Simulation summary

compound & symmetry & case & functional & remark & result \\
\hline
Nb2Co2AlSb & I-42d & - & r²SCAN & - & S$_{vib}$(50 K) 7.8 J/(mol K); S$_{vib}$(100 K) 37.8 J/(mol K); S$_{vib}$(200 K) 105.6 J/(mol K); S$_{vib}$(298 K) 157.2 J/(mol K); S$_{vib}$(600 K) 255.6 J/(mol K); S$_{vib}$(1000 K) 331.2 J/(mol K) \\
BaTaO3 & Pm-3m & - & r²SCAN & - & S$_{vib}$(50 K) 8.5 J/(mol K); S$_{vib}$(100 K) 31.0 J/(mol K); S$_{vib}$(200 K) 76.5 J/(mol K); S$_{vib}$(298 K) 113.5 J/(mol K); S$_{vib}$(600 K) 191.0 J/(mol K); S$_{vib}$(1000 K) 252.5 J/(mol K) \\
RbSF$_5$ & Pnma & - & r²SCAN & - & heat capacity at constant volume (50 K) 52.5 J/(mol K); heat capacity at constant volume (100 K) 81.9 J/(mol K); heat capacity at constant volume (200 K) 121.8 J/(mol K); heat capacity at constant volume (298 K) 143.5 J/(mol K); heat capacity at constant volume (600 K) 165.2 J/(mol K); heat capacity at constant volume (1000 K) 170.8 J/(mol K) \\
Ca$_2$Ni$_4$GaSn$_3$ & P$\bar{4}$m2 & - & r²SCAN & - & hull distance 58 meV atom⁻¹; cohesion energy 3.94 eV/atom; DOS at E$_F$ 0.57 per eV per atom; bare Sommerfeld coefficient 13.4 mJ/(mol K²); density 6.51 g/cm3; energy of formation including the spin-orbit interaction -0.401 eV/atom \\
Cs$_2$Nb$_3$O$_5$Cl$_7$ & C2/c & - & r²SCAN+rVV10 & - & S$_{vib}$(50 K) 85 J/(mol K); S$_{vib}$(100 K) 206 J/(mol K); S$_{vib}$(200 K) 400 J/(mol K); S$_{vib}$(298 K) 539 J/(mol K); S$_{vib}$(600 K) 811 J/(mol K); S$_{vib}$(1000 K) 1022 J/(mol K) \\
BiPtTe & P2$_1$3 & - & r²SCAN+rVV10, harmonic & - & highest frequency in the r²SCAN phonon dispersion 153 cm⁻¹; harmonic vibrational entropy at 298 K from r2SCAN 133.2 J/(mol K); largest imaginary phonon frequency (r2SCAN, given as negative, 0 if none) 0 cm⁻¹; single-axis r.m.s. atomic displacement √⟨u²⟩ of Te at T = 0 K (r2SCAN meta-GGA) 0.0361 Å; centroid of the Te-projected phonon DOS calculated with r2SCAN 120 cm⁻¹; r²SCAN average force constant of tellurium 118 N/m \\
non-crystalline Ge$_{20}$Si$_{14}$Sb$_{20}$Te$_{46}$ & - & - & r²SCAN+rVV10 & a learned potential made the glass & lattice vibrational entropy at 300 K 5.23 k_B per atom; zero-point energy (ZPE) 25.2 meV atom⁻¹ \\
TiZn2Al5 & C2/m & +1% biaxial strain in the (010) plane & PBEsol+DMFT & - & Sommerfeld coefficient γ 6.392 mJ/(mol K²) \\